Simulation summary

HoB4 [P4/mbm]
functional: r2SCAN
absorptive part of the interband relative permittivity at 3 eV: 8.1
absorptive part of the interband relative permittivity at 5 eV: 8.6

Zr5P2Te4 [R-3m]
functional: r2SCAN+rVV10
absorptive part of the interband relative permittivity at 3 eV: 13
absorptive part of the interband relative permittivity at 5 eV: 8.3

Sc2VNi9 [P4/mmm]
functional: r2SCAN
absorptive part of the interband relative permittivity at 3 eV: 20
absorptive part of the interband relative permittivity at 5 eV: 8.4

Ir2HfAl [P4/mmm]
functional: r2SCAN
absorptive part of the interband relative permittivity at 0.5 eV: 6.6
absorptive part of the interband relative permittivity at 0.75 eV: 7.6
absorptive part of the interband relative permittivity at 1 eV: 9.5
absorptive part of the interband relative permittivity at 1.25 eV: 23
absorptive part of the interband relative permittivity at 1.5 eV: 18
absorptive part of the interband relative permittivity at 2 eV: 11

MgNbRhIr [F-43m]
functional: r2SCAN
absorptive part of the interband relative permittivity at 3 eV: 26
absorptive part of the interband relative permittivity at 5 eV: 13

Cu4AuGa [Pmmn]
functional: r2SCAN
absorptive part of the interband relative permittivity at 0.5 eV: 101
absorptive part of the interband relative permittivity at 0.75 eV: 42
absorptive part of the interband relative permittivity at 1 eV: 21
absorptive part of the interband relative permittivity at 1.25 eV: 12
absorptive part of the interband relative permittivity at 1.5 eV: 7.7
absorptive part of the interband relative permittivity at 2 eV: 5.6

In4GaBi [P4/mmm]
functional: r2SCAN
absorptive part of the interband relative permittivity at 3 eV: 7.3
absorptive part of the interband relative permittivity at 5 eV: 1.5

Mg15In4Sn [P4/mmm]
functional: r2SCAN
absorptive part of the interband relative permittivity at 0.5 eV: 60
absorptive part of the interband relative permittivity at 0.75 eV: 24
absorptive part of the interband relative permittivity at 1 eV: 43
absorptive part of the interband relative permittivity at 1.25 eV: 55
absorptive part of the interband relative permittivity at 1.5 eV: 34
absorptive part of the interband relative permittivity at 2 eV: 20

MoSi [Pnma]
functional: r2SCAN
absorptive part of the interband relative permittivity at 0.5 eV: 9.8
absorptive part of the interband relative permittivity at 0.75 eV: 27
absorptive part of the interband relative permittivity at 1 eV: 39
absorptive part of the interband relative permittivity at 1.25 eV: 38
absorptive part of the interband relative permittivity at 1.5 eV: 32
absorptive part of the interband relative permittivity at 2 eV: 23

Nb4C2AsP [P-6m2]
functional: r2SCAN
absorptive part of the interband relative permittivity at 3 eV: 15
absorptive part of the interband relative permittivity at 5 eV: 11

Y2Ga3Al2 [Cmcm]
functional: r2SCAN
absorptive part of the interband relative permittivity at 0.5 eV: 67
absorptive part of the interband relative permittivity at 0.75 eV: 40
absorptive part of the interband relative permittivity at 1 eV: 32
absorptive part of the interband relative permittivity at 1.25 eV: 26
absorptive part of the interband relative permittivity at 1.5 eV: 27
absorptive part of the interband relative permittivity at 2 eV: 31

CsMn(CN)3 [Fm-3m]
functional: r2SCAN
absorptive part of the interband relative permittivity at 0.5 eV: 0.11
absorptive part of the interband relative permittivity at 0.75 eV: 0.35
absorptive part of the interband relative permittivity at 1 eV: 7.3
absorptive part of the interband relative permittivity at 1.25 eV: 3.8
absorptive part of the interband relative permittivity at 1.5 eV: 1.1
absorptive part of the interband relative permittivity at 2 eV: 0.17

Li4Sm3Ge4 [Immm]
functional: r2SCAN
absorptive part of the interband relative permittivity at 0.5 eV: 28
absorptive part of the interband relative permittivity at 0.75 eV: 18
absorptive part of the interband relative permittivity at 1 eV: 15
absorptive part of the interband relative permittivity at 1.25 eV: 14
absorptive part of the interband relative permittivity at 1.5 eV: 14
absorptive part of the interband relative permittivity at 2 eV: 17

Sc4Ru2PdGa [R-3m]
functional: r2SCAN
absorptive part of the interband relative permittivity at 0.5 eV: 127
absorptive part of the interband relative permittivity at 0.75 eV: 69
absorptive part of the interband relative permittivity at 1 eV: 39
absorptive part of the interband relative permittivity at 1.25 eV: 20
absorptive part of the interband relative permittivity at 1.5 eV: 14
absorptive part of the interband relative permittivity at 2 eV: 11

Zr4ZnC3 [P63/mmc]
functional: r2SCAN
absorptive part of the interband relative permittivity at 3 eV: 14
absorptive part of the interband relative permittivity at 5 eV: 8.0

Ti4FeIr [P4/mmm]
functional: r2SCAN
absorptive part of the interband relative permittivity at 3 eV: 21
absorptive part of the interband relative permittivity at 5 eV: 11

Zr7In3N2 [Cmmm]
functional: r2SCAN
absorptive part of the interband relative permittivity at 0.5 eV: 51
absorptive part of the interband relative permittivity at 0.75 eV: 43
absorptive part of the interband relative permittivity at 1 eV: 30
absorptive part of the interband relative permittivity at 1.25 eV: 25
absorptive part of the interband relative permittivity at 1.5 eV: 21
absorptive part of the interband relative permittivity at 2 eV: 21

BaAgZnGe2 [I-4m2]
functional: r2SCAN
absorptive part of the interband relative permittivity at 0.5 eV: 24
absorptive part of the interband relative permittivity at 0.75 eV: 16
absorptive part of the interband relative permittivity at 1 eV: 9.6
absorptive part of the interband relative permittivity at 1.25 eV: 16
absorptive part of the interband relative permittivity at 1.5 eV: 16
absorptive part of the interband relative permittivity at 2 eV: 15

Ni7AlSi2 [I4/mmm]
functional: r2SCAN
absorptive part of the interband relative permittivity at 0.5 eV: 126
absorptive part of the interband relative permittivity at 0.75 eV: 52
absorptive part of the interband relative permittivity at 1 eV: 56
absorptive part of the interband relative permittivity at 1.25 eV: 43
absorptive part of the interband relative permittivity at 1.5 eV: 32
absorptive part of the interband relative permittivity at 2 eV: 17

U2CoC2H [Immm]
functional: r2SCAN
absorptive part of the interband relative permittivity at 3 eV: 15
absorptive part of the interband relative permittivity at 5 eV: 7.3

Ba2BiSb2 [P4/mbm]
functional: r2SCAN+rVV10
absorptive part of the interband relative permittivity at 3 eV: 11
absorptive part of the interband relative permittivity at 5 eV: 4.2

SrMg3Al [P21/m]
functional: r2SCAN
absorptive part of the interband relative permittivity at 3 eV: 7.4
absorptive part of the interband relative permittivity at 5 eV: 1.9

CeCoOs [Imma]
functional: r2SCAN
absorptive part of the interband relative permittivity at 3 eV: 22
absorptive part of the interband relative permittivity at 5 eV: 9.3

Ta3PdAg [I4mm]
functional: r2SCAN
absorptive part of the interband relative permittivity at 3 eV: 19
absorptive part of the interband relative permittivity at 5 eV: 10